Computed values

Within vdW-DF-cx, monoclinic IrTe<sub>2</sub> (C2/m) is found to have a volume of the conventional unit cell of 428.6 Å³ and a number of formula units Z of 6.